DFT results

Q: What does LDA give for Nb4MnC2S4 (P2/m) (remark: other calculations of this phase find no net moment)?
A: The magnetic moment is 1.4 μB per formula unit.

Q: What does r2SCAN give for Ba₃Te₂O₇ (C2/c)?
A: The magnetic moment is 0.00 μB per formula unit.

Q: What does r2SCAN give for Fe₅Si₃ (Im-3m)?
A: The magnetic moment is 4.0 μB per formula unit.

Q: What does r2SCAN give for RbMn₂PTe (I4mm)?
A: The magnetic moment is 0.00 μB per formula unit.

Task: estimate the LDA result for CuOF (C2/m).
Answer: magnetic moment 0.00 μB per formula unit

Task: estimate the PBE result for LiLa₄RhSi₄ (P2₁/m).
Answer: magnetic moment 0.57 μB per formula unit

Q: What does r²SCAN+rVV10 give for Li₃PH(BH₄) (P1)?
A: The magnetic moment is 0.00 μB per formula unit.

Task: estimate the r2SCAN result for SrRu₂P₂ (I4/mmm).
Answer: magnetic moment 0.00 μB per formula unit

Q: What does optB86b-vdW give for DyLuCu₂O₄ (R-3m) (remark: 4f moments left out)?
A: The magnetic moment is 0.00 μB per formula unit.

Task: estimate the r2SCAN result for Ca2Mn3Sb2O12 (R3) (remark: the magnetic order is undecided).
Answer: magnetic moment 0.00 μB per formula unit

Q: What does PBEsol give for WCo₄Ni₃ (P-4m2) (remark: another spin order may be lower)?
A: The magnetic moment is 5.45 μB per formula unit.

Task: estimate the r2SCAN result for LaHgO2F (Pnma).
Answer: magnetic moment 0.00 μB per formula unit

Task: estimate the r2SCAN result for NaMg₄Ta₉Zn₂B₂₄ (P6/mmm).
Answer: magnetic moment 0.00 μB per formula unit

Task: estimate the r2SCAN result for Fe₂PN₃ (Cmc2₁).
Answer: magnetic moment 0.00 μB per formula unit

Q: What does r2SCAN give for Sc₂Co₃ (Immm)?
A: The magnetic moment is 0.00 μB per formula unit.

Q: What does optB88-vdW give for BiFe₂F₉ (P321) (remark: not the ground state)?
A: The magnetic moment is 9.99 μB per formula unit.

Q: What does r²SCAN+U give for Co8GaO4(PO4)3F4 (P1)?
A: The magnetic moment is 0.00 μB per formula unit.

Q: What does r2SCAN give for MnCu (P4/nmm)?
A: The magnetic moment is 0.00 μB per formula unit.

Q: What does r2SCAN give for Ca₂Pd₂Al (Immm)?
A: The magnetic moment is 0.00 μB per formula unit.

Q: What does r²SCAN+rVV10 give for Hf₅N₄Se₄ (P2/m)?
A: The magnetic moment is 0.00 μB per formula unit.

Q: What does r2SCAN give for CuAsTe (Pnma)?
A: The magnetic moment is 0.00 μB per formula unit.

Task: estimate the r²SCAN+U result for Ba2CoPtO6 (P-3m1).
Answer: magnetic moment 0.00 μB per formula unit

Q: What does r2SCAN give for ErNiSi₃ (Cmmm) (remark: 4f moments left out)?
A: The magnetic moment is 0.00 μB per formula unit.

Q: What does r²SCAN+rVV10 give for Rb₂RuTaO₆ (Imm2)?
A: The magnetic moment is 0.00 μB per formula unit.

Task: estimate the r²SCAN+rVV10 result for TaIrGe (F-43m).
Answer: magnetic moment 0.00 μB per formula unit

Q: What does r²SCAN+rVV10 give for K₃AgTe₅ (P2/m)?
A: The magnetic moment is 0.00 μB per formula unit.

Q: What does r2SCAN give for WCrRh₆ (P4/mmm)?
A: The magnetic moment is 2.2 μB per formula unit.

Q: What does PBE+D3(BJ) give for SbVSe₄ (P2/m) (remark: doubtful: the cell's symmetry or starting geometry may have kept it from a lower structure; another spin order may be lower)?
A: The magnetic moment is 0.57 μB per formula unit.

Task: estimate the r2SCAN result for NiCo (Pm-3m).
Answer: magnetic moment 2.64 μB per formula unit

Q: What does r²SCAN+U give for BaSrCeFeO₆ (F-43m)?
A: The magnetic moment is 4.0 μB per formula unit.

Task: estimate the r²SCAN+U result for CaNi₇O₁₂ (Im-3).
Answer: magnetic moment 6.0 μB per formula unit

Task: estimate the r2SCAN result for Ti2Mn2Co2GaAl (P-4m2) (remark: doubtful; another spin order may be lower).
Answer: magnetic moment 8.58 μB per formula unit